Calculated properties

Crystal	Symmetry	Case	Theory	Workfunction [eV]
Cu₂CdSnSeS₃	#8	(010) surface plane, terminated by half a plane of CuS over CuS	DFT-r2SCAN	5.64
SrZrPt2	-	(110) film, about 10 Å thick (on the ordered crystal's own axes), with Ca for the outermost Sr	DFT-PBEsol	3.37
Hf₄AlP	#124	(310) surface plane	DFT-r2SCAN	3.78
Ni2GaO4	Fd-3m	(100) surface, ending in half a plane of Ga over Ni2O4	DFT-r2SCAN	5.62